Compound; Symmetry; Method; Band gap at 300 K, with r2SCAN's phonons [eV]
AlAsO4; I-4; HSE06's gap, shifted by Allen-Heine-Cardona theory (r2SCAN) and a learned potential's expansion (of a structure that only it relaxed); 5.45